Calculated properties

AsInLa (P4/nmm) by r2SCAN+rVV10 -> energy above hull 54 meV/atom, cohesive energy 4.48 eV/atom, states at Fermi level 0.30 per eV per atom, unenhanced Sommerfeld coefficient 2.13 mJ/(mol K²), density 6.45 g/cm³
K2PtAs2 (Cmcm), element: Pt by r2SCAN, harmonic -> ratio of the lowest phonon gap's upper edge to its lower (1 if there is no gap) by r2SCAN 1.32, zero-point energy by r2SCAN 21.7 meV per atom, vibrational entropy at 298 K by r2SCAN 220.5 J/(mol K), mean frequency of Pt's vibrations by r2SCAN 83 cm⁻¹, mean force constant of Pt by r2SCAN 133 N/m, root-mean-square displacement of Pt along one axis at 0 K by r2SCAN 0.0428 Å
brownmillerite Al2Ca2O5 by r2SCAN -> vibrational entropy (50 K) 4.5 J/(mol K), vibrational entropy (100 K) 25.2 J/(mol K), vibrational entropy (200 K) 85.5 J/(mol K), vibrational entropy (298 K) 143.1 J/(mol K), vibrational entropy (600 K) 273.6 J/(mol K), vibrational entropy (1000 K) 381.6 J/(mol K)
BCrO4Pb (Pnma) by r2SCAN+U -> isochoric heat capacity (50 K) 21.7 J/(mol K), isochoric heat capacity (100 K) 47.6 J/(mol K), isochoric heat capacity (200 K) 90.3 J/(mol K), isochoric heat capacity (298 K) 116.9 J/(mol K), isochoric heat capacity (600 K) 151.9 J/(mol K), isochoric heat capacity (1000 K) 165.2 J/(mol K)
amorphous Al54Na25P11Si10 oxide by r2SCAN+rVV10 (remark: a learned potential made the glass) -> vibrational entropy at 300 K 1.95 k_B per atom, zero-point energy 88.7 meV/atom
Ge2Pt7Zr (I4/mmm) by r2SCAN -> energy above hull 0.0 meV/atom, cohesive energy 6.05 eV/atom, states at Fermi level 0.25 per eV per atom, unenhanced Sommerfeld coefficient 5.9 mJ/(mol K²), density 16.17 g/cm³, formation energy with spin-orbit coupling -0.686 eV/atom
Ba5Ga2 (Ibam) by r2SCAN -> energy above hull 22 meV/atom, cohesive energy 2.53 eV/atom, states at Fermi level 0.30 per eV per atom, unenhanced Sommerfeld coefficient 4.97 mJ/(mol K²), density 4.67 g/cm³
ZnSe (R3m) by r2SCAN -> isochoric heat capacity (50 K) 16.4 J/(mol K), isochoric heat capacity (100 K) 33.2 J/(mol K), isochoric heat capacity (200 K) 44.4 J/(mol K), isochoric heat capacity (298 K) 47.4 J/(mol K), isochoric heat capacity (600 K) 49.2 J/(mol K), isochoric heat capacity (1000 K) 49.6 J/(mol K) [measured: ZnSe (F-43m): heat capacity 49 J/(mol K) (polycrystal, CVD)]
Al3Sc3Zr2 (Immm) by r2SCAN -> energy above hull 62 meV/atom, cohesive energy 4.65 eV/atom, states at Fermi level 0.77 per eV per atom, unenhanced Sommerfeld coefficient 14.48 mJ/(mol K²), density 4.05 g/cm³
Ba4Cu5O14PdY2 (Pmmm) by r2SCAN+U -> energy above hull 24 meV/atom, states at Fermi level 0.28 per eV per atom, unenhanced Sommerfeld coefficient 17.4 mJ/(mol K²), density 6.49 g/cm³
CInNbTi (P-6m2) by r2SCAN -> energy above hull 0.0 meV/atom, cohesive energy 5.96 eV/atom, states at Fermi level 0.34 per eV per atom, unenhanced Sommerfeld coefficient 3.24 mJ/(mol K²), density 7.26 g/cm³
In2NiPd (Fm-3m) by PET-OMAD-S (machine-learned potential) -> lowest optical phonon at the zone centre (negative if imaginary) 96.68 cm⁻¹, mean linear thermal expansion coefficient at 300 K 18.15 10⁻⁶/K, mean Grüneisen parameter at 300 K 2.784, heat capacity at constant pressure at 300 K 101.32 J/(mol K), entropy at 298.15 K 168.64 J/(mol K)
Cr3F12MoRb2 (C2/m) by r2SCAN+U -> energy above hull 64 meV/atom, states at Fermi level 0.05 per eV per atom, unenhanced Sommerfeld coefficient 2.2 mJ/(mol K²), density 3.72 g/cm³
BaGa4O7 (P63/m) by r2SCAN -> volume at 300 K 12.89 Å³/atom, density at 300 K 5.67 g/cm³, static bulk modulus 150 GPa, bulk modulus at 0 K 146 GPa, bulk modulus at 300 K 145 GPa, heat capacity at constant pressure at 300 K 232 J/(mol K)
Ga4NiPtY2 (Amm2) by r2SCAN -> energy above hull 19 meV/atom, cohesive energy 4.58 eV/atom, states at Fermi level 0.36 per eV per atom, unenhanced Sommerfeld coefficient 6.80 mJ/(mol K²), density 8.30 g/cm³, formation energy with spin-orbit coupling -0.841 eV/atom
layered double perovskite Bi2Cl12Cs4Mn by r2SCAN+U+rVV10 -> vibrational entropy (50 K) 192 J/(mol K), vibrational entropy (100 K) 410 J/(mol K), vibrational entropy (200 K) 695 J/(mol K), vibrational entropy (298 K) 874 J/(mol K), vibrational entropy (600 K) 1201 J/(mol K), vibrational entropy (1000 K) 1440 J/(mol K)
Ti5Be2B8 (Amm2), temperature: 300 by PET-OMAD, anharmonic (SCPH), at 300 K, on a structure that the potential relaxed and DFT didn't -> volume at 300 K by SCPH in a learned potential 8.92 Å³ per atom, vibrational entropy at 300 K by SCPH in a learned potential 152 J/(mol K)
AuInSe3Sn (Cmcm) by r2SCAN+rVV10 -> isochoric heat capacity (50 K) 72.6 J/(mol K), isochoric heat capacity (100 K) 117.0 J/(mol K), isochoric heat capacity (200 K) 139.8 J/(mol K), isochoric heat capacity (298 K) 145.2 J/(mol K), isochoric heat capacity (600 K) 148.2 J/(mol K), isochoric heat capacity (1000 K) 149.4 J/(mol K)
Cs2UAsSe6 (P-3m1) by r2SCAN+rVV10 -> energy above hull 106 meV/atom, cohesive energy 3.64 eV/atom, states at Fermi level 0.29 per eV per atom, unenhanced Sommerfeld coefficient 6.8 mJ/(mol K²), density 5.60 g/cm³, formation energy with spin-orbit coupling -0.976 eV/atom
Ag2BaNbS4 (I222) by PBEsol+DMFT -> electronic heat capacity coefficient γ 28.408 mJ/(mol K²)
FeNbPt6 (P4/mmm) by r2SCAN -> energy above hull 0.0 meV/atom, cohesive energy 6.16 eV/atom, states at Fermi level 0.49 per eV per atom, unenhanced Sommerfeld coefficient 9.28 mJ/(mol K²), density 18.04 g/cm³, formation energy with spin-orbit coupling -0.492 eV/atom
LaPt2Zn (Pmmn) by r2SCAN -> energy above hull 50 meV/atom, cohesive energy 5.16 eV/atom, states at Fermi level 0.35 per eV per atom, unenhanced Sommerfeld coefficient 3.32 mJ/(mol K²), density 11.9 g/cm³, formation energy with spin-orbit coupling -0.933 eV/atom
O6TiVY2 (P21/c) by r2SCAN+U -> vibrational entropy (50 K) 9 J/(mol K), vibrational entropy (100 K) 39 J/(mol K), vibrational entropy (200 K) 117 J/(mol K), vibrational entropy (298 K) 187 J/(mol K), vibrational entropy (600 K) 339 J/(mol K), vibrational entropy (1000 K) 461 J/(mol K)
HgNiSi2Y (I-4m2) by PBEsol+DMFT -> electronic heat capacity coefficient γ 2.935 mJ/(mol K²)
AlCrGeO6 (P42nm) by r2SCAN+U -> vibrational entropy (50 K) 2.7 J/(mol K), vibrational entropy (100 K) 16.2 J/(mol K), vibrational entropy (200 K) 64.8 J/(mol K), vibrational entropy (298 K) 117.9 J/(mol K), vibrational entropy (600 K) 244.8 J/(mol K), vibrational entropy (1000 K) 351.9 J/(mol K)
rock-salt ScS (Fm-3m) by r2SCAN -> vibrational entropy (50 K) 3.0 J/(mol K), vibrational entropy (100 K) 13.8 J/(mol K), vibrational entropy (200 K) 36.4 J/(mol K), vibrational entropy (298 K) 53.4 J/(mol K), vibrational entropy (600 K) 86.4 J/(mol K), vibrational entropy (1000 K) 111.4 J/(mol K)
Zr2CoN (Cmcm) by r2SCAN -> energy above hull 86 meV/atom, cohesive energy 6.27 eV/atom, states at Fermi level 0.41 per eV per atom, unenhanced Sommerfeld coefficient 3.84 mJ/(mol K²), density 7.36 g/cm³
C2MnPa (P4/nmm) by r2SCAN, quasi-harmonic to first order, at constant pressure, with the electrons' part, if any -> heat capacity at constant pressure at 300 K by r2SCAN 79.2 J/(mol K)
9R Cu by PET-OMAD-S (machine-learned potential) -> entropy at 298.15 K 31.90 J/(mol K) [measured: Cu (Fm-3m): standard entropy 33.16 J/(mol K) (298.15 K)]
amorphous gallium-germanium-selenium (26 at.% Ga, 40 at.% Ge and 34 at.% Se) by r2SCAN+rVV10 (remark: a learned potential made the glass) -> vibrational entropy at 300 K 4.43 k_B per atom, zero-point energy 29.3 meV/atom
TaTi2Zn(110) (P4/mmm), 4.5 Å slab by PBEsol+DMFT -> electronic heat capacity coefficient γ 15.104 mJ/(mol K²)
CuRu2Sc4Zn (R-3m) by r2SCAN -> energy above hull 31 meV/atom, cohesive energy 4.75 eV/atom, states at Fermi level 0.58 per eV per atom, unenhanced Sommerfeld coefficient 10.88 mJ/(mol K²), density 6.29 g/cm³